Simulation summary

Calculations on BaAuSb in P63/mmc with PET-OMAD-S (machine-learned potential) yield a lowest optical phonon at the zone centre (negative if imaginary) of 44.08 cm⁻¹, a mean linear thermal expansion coefficient at 300 K of 14.58 10⁻⁶/K, a thermal expansion coefficient across the c axis at 300 K of 8.327 10⁻⁶/K, a thermal expansion coefficient along the c axis at 300 K of 27.09 10⁻⁶/K, a mean Grüneisen parameter at 300 K of 1.447 and a heat capacity at constant pressure at 300 K of 75.00 J/(mol K).
With PBEsol, harmonic, we obtain for CsNdHgSe3 in Cmcm a vibrational entropy at 298 K by PBEsol of 286.8 J/(mol K), a lowest phonon among the waves that double the cell (negative if imaginary) by PBEsol of 14 cm⁻¹, a highest phonon at Γ without the LO shift by PBEsol of 186 cm⁻¹, a mean phonon frequency by PBEsol of 99 cm⁻¹, a zero-point energy by PBEsol of 18.4 meV per atom and a ratio of the lowest phonon gap's upper edge to its lower (1 if there is no gap) by PBEsol of 1.
Calculations on zinc-blende BP in F4̄3m, No. 216 (at 10 GPa) with GGA-PBEsol yield a mean linear thermal expansion coefficient at 300 K of 2.053 10⁻⁶/K, a mean Grüneisen parameter at 300 K of 0.598, a heat capacity at constant pressure at 300 K of 28.02 J/(mol K) and an entropy at 298.15 K of 18.988 J/(mol K). In the lab, BP (F-43m) at ambient pressure shows a linear thermal expansion coefficient of 3 10⁻⁶/K (300 K). In the lab, BP (cubic, F-43m) at ambient pressure shows a heat capacity of 29.6 J/(mol K) and a standard entropy of 6.4 cal/(mol K) (298 K).
With r²SCAN, harmonic, we obtain for VAlB₄ in Immm, No. 71 a ratio of the lowest phonon gap's upper edge to its lower (1 if there is no gap) by r2SCAN of 1, a zero-point energy by r2SCAN of 100.5 meV per atom and a vibrational entropy at 298 K by r2SCAN of 66.0 J/(mol K).